formula; method; remark; effective work function [eV]
largely disordered Sc3Ni on an amorphous Al2O3 substrate, with 7 O/nm² at the interface; r2SCAN; "a learned potential made the glass; this method failed its lab check"; 2.944
largely disordered Ca on amorphous HfO2 with 4.5 O/nm² between them; r2SCAN; "a learned potential made the glass; this method failed its lab check"; 3.297